With r2SCAN+rVV10, we obtain for Y8GeTe4S3 (space group R-3m) an ε_2 at 0.5 eV excluding the intraband (Drude) term of 43, an ε_2 at 0.75 eV excluding the intraband (Drude) term of 27, an ε_2 at 1 eV excluding the intraband (Drude) term of 9.1, an ε_2 at 1.25 eV excluding the intraband (Drude) term of 5.1, an ε_2 at 1.5 eV excluding the intraband (Drude) term of 6.9 and an ε_2 at 2 eV excluding the intraband (Drude) term of 9.6.
Calculations on FePt4Au (space group P4/mmm) with r2SCAN meta-GGA yield a mean Bader effective charge Q_B of Fe of 0.87 e, a mean Bader effective charge Q_B of Pt of -0.23 e and a mean Bader effective charge Q_B of Au of 0.05 e.
Calculations on Be2Zn2Te3Se (space group Pm) with r2SCAN meta-GGA yield an E_f of -0.56 eV per atom.
Calculations on RhPS (space group P213) with r2SCAN meta-GGA (remark: signs depend on the cell's orientation) yield a linear EO (Pockels) coefficient r41 of -0.08 pm/V.
Calculations on SrRh2Ga (space group R-3m) with r2SCAN meta-GGA yield a (ρλ)_max (worst transport axis) of 21.5 ×10⁻¹⁶ Ω m².
Calculations on orthorhombic FeSi2 with rVV10 yield a longitudinal acoustic velocity (v_L) of 8.31 km s⁻¹, a S-wave velocity V_S of 5.04 km s⁻¹ and a characteristic Debye temperature Θ of 711 K. Experimentally, it has a Debye temperature of 630 K (0 K, calorimetric, heat capacity).
With PBE0, we obtain for Hf on Y's site next to a vacancy of Y in cubic Y2O3 (space group Ia-3) (remark: the host may rearrange around Hf_Y–v_Y(+2); the host may rearrange around v_Y(+1)) a pairing energy for Hf_Y^• + V_Y^• -> (Hf_Y–V_Y)^•• (energy cost of separating the pair) of 0.11 eV.
Calculations on Sr2Bi2O2Te3 (space group C2/m) with r2SCAN+rVV10 shifted to the HSE06 gap yield a refractive index n for 589 nm light polarised at 5° to the c axis of 2.80, a refractive index along the b axis at 589 nm of 6.12 and a refractive index at 589 nm for light polarized almost perpendicular to the bc plane of 6.21.
Calculations on Li3MoO3F3 (space group R3) (+1% (0001) biaxial strain) with r2SCAN meta-GGA yield a strain perpendicular to the (0001) plane of -0.489 %.
With r2SCAN meta-GGA, we obtain for ordered Mg0.8Zn0.2Se (space group I-4m2) an E_f of -1.33 eV per atom.
With r2SCAN+rVV10 shifted to the HSE06 gap, we obtain for C14H24FeKN8 (space group I4/m) an ordinary refractive index at 589 nm of 1.63 and a n_c(589 nm) of 1.64.
Calculations on Na3NbS2Se2 (space group Cmm2) with r2SCAN meta-GGA yield an E_f of -1.20 eV per atom.
With HSE06 hybrid DFT, we obtain for a N_Si-Ni_i pair in diamond cubic Si (remark: the host may rearrange around N_Si–Ni_i(0); the host may rearrange around N_Si–Ni_i(-1)) an acceptor ionization energy (0/-) of 0.48 eV and a (0/-) acceptor level below the conduction band of 0.66 eV.
Calculations on C4H10N3O5P (space group P-1) with r2SCAN+rVV10 yield a stiffness coefficient c11 of 31.7 GPa, a stiffness coefficient c12 of 13.7 GPa, a stiffness coefficient c13 of 13.3 GPa, a stiffness coefficient c22 of 33.1 GPa, a stiffness coefficient c23 of 22.2 GPa and a stiffness coefficient c33 of 27.1 GPa.
With an optimally tuned hybrid (PBE-based), we obtain for Ca2TiO4 (space group I4/mmm) a theoretical smallest vertical gap minus fundamental gap at the optimally tuned hybrid level of 0.31 eV, a tuned short-range Fock exchange fraction α of 23.9 % and a spread of the Wannier function used for tuning of 1.21 Å².
Calculations on Sr2NiAl (space group R3m) with r2SCAN meta-GGA yield a mass density of 3.326 g/cm^3, an average nearest-neighbor distance ⟨d_NN⟩ of 2.862 Å, an a of 4.233 Å, a unit cell dimension c of 25.18 Å and an average of the 3 shortest interatomic distances from the Ni site of 2.444 Å.